Computed values

hexagonal ZrFeSi (P-62m), double counting: fixed, bands: pbesol, kelvin: 600; PBEsol+DMFT at 600 K with a fixed double counting; relative DMFT spectral weight of the magnetic ions at the poorer gap edge (taken as 0 for no gap or a gap set by a wide band) 0.00 %; electronic heat capacity coefficient by DMFT 12 mJ/(mol K²)
rhombohedral V3ZnN (R-3m), double counting: fixed, bands: pbesol, kelvin: 600; PBEsol+DMFT at 600 K with a fixed double counting; relative DMFT spectral weight of the magnetic ions at the poorer gap edge (taken as 0 for no gap or a gap set by a wide band) 0.00 %; electronic heat capacity coefficient by DMFT 31.0 mJ/(mol K²)
tetragonal LaMg4Ni2 (I4/mmm), double counting: fixed, bands: r2scan, kelvin: 600; r²SCAN+DMFT at 600 K with a fixed double counting; relative DMFT spectral weight of the magnetic ions at the poorer gap edge (taken as 0 for no gap or a gap set by a wide band) 0.00 %; electronic heat capacity coefficient by DMFT 15.82 mJ/(mol K²)
hexagonal CoRu7 (P-6m2); r²SCAN+DMFT at 600 K with a fixed double counting; relative DMFT spectral weight of the magnetic ions at the poorer gap edge (taken as 0 for no gap or a gap set by a wide band) 0.00 %; electronic heat capacity coefficient by DMFT 23.2 mJ/(mol K²)
orthorhombic TiCuSi (Pnma); r²SCAN+DMFT at 600 K with a fixed double counting; relative DMFT spectral weight of the magnetic ions at the poorer gap edge (taken as 0 for no gap or a gap set by a wide band) 0.00 %; electronic heat capacity coefficient by DMFT 4.35 mJ/(mol K²)
Mn2NiAl3 (P-3m1), double counting: fixed, bands: r2scan, kelvin: 600; r²SCAN+DMFT at 600 K with a fixed double counting; relative DMFT spectral weight of the magnetic ions at the poorer gap edge (taken as 0 for no gap or a gap set by a wide band) 0.00 %; electronic heat capacity coefficient by DMFT 97.2 mJ/(mol K²)
413 MAX phase AlTi4N3; r²SCAN+DMFT at 600 K with a fixed double counting; relative DMFT spectral weight of the magnetic ions at the poorer gap edge (taken as 0 for no gap or a gap set by a wide band) 0.00 %; electronic heat capacity coefficient by DMFT 2.712 mJ/(mol K²) [observed: Sommerfeld coefficient = 8.16 mJ/(mol K²) (adiabatic calorimetry)]
Nb2AlC MAX phase; PBEsol+DMFT at 600 K with a fixed double counting; relative DMFT spectral weight of the magnetic ions at the poorer gap edge (taken as 0 for no gap or a gap set by a wide band) 0.00 %; electronic heat capacity coefficient by DMFT 4.44 mJ/(mol K²) [observed: Sommerfeld coefficient = 6 mJ/(mol K²) (MAX phase, low-temperature heat capacity)]